When V2CrSi (vanadium chromium silicide) in P42/mmc is calculated with r²SCAN, the formation energy is -0.44 eV/atom.
When BaHfAl intermetallic in Cmcm is calculated with GGA-PBEsol, the magnetic moment is 0.00 μB/atom.
We ran r²SCAN on Na3Sc3TiS8 (sodium scandium titanium sulfide) in R-3m and found that its distance to the next valence band is 0.00 eV.
We ran r²SCAN+SOC on AgScSnS4 (silver scandium tin sulfide) in Imma (remark: The undoped crystal's own electrons and holes change the coefficient by 10 μV/K or more up to 10¹⁹ per cm³ at 600 K and up to 10²⁰ at 900 K, and the second set's often at heavier doping and lower temperature too. Those values, of which some even have their sign reversed, hang on the gap, and on giving electrons and holes the same relaxation time. r2SCAN usually makes a gap too narrow. HSE06 gives these bands a gap of 0.92 eV) and found that its undoped Seebeck coefficient (300 K) is -316 μV/K, its undoped Seebeck coefficient (600 K) is -155 μV/K and its undoped Seebeck coefficient (900 K) is -104 μV/K.